Calculated properties

r²SCAN+rVV10 predicts that Cu3GaTe4 (space group I-42m) (temperature: 300, grain: 20) has a r2SCAN BTE 4ph share of heat-carrying phonon scattering at room temperature of 20.2 % and a r2SCAN BTE mean free path Λ50 at 50% thermal conductivity accumulation at room temperature of 160.8 nm. r²SCAN+rVV10 gives Cd3Zn5Br16 (space group C2) (temperature: 300) a r2SCAN BTE 4ph share of heat-carrying phonon scattering at room temperature of 15.5 % and a r2SCAN BTE mean free path Λ50 at 50% thermal conductivity accumulation at room temperature of 12.6 nm. r²SCAN gives KNa8V3O3S9 (space group Cc) (temperature: 300) a r2SCAN BTE 4ph share of heat-carrying phonon scattering at room temperature of 17.7 % and a r2SCAN BTE mean free path Λ50 at 50% thermal conductivity accumulation at room temperature of 21.1 nm.